First-principles data

[DFT-r2SCAN] zirconium monoarsenide (ZrAs) (Cmcm), (112)-oriented surface: workfunction = 3.8 eV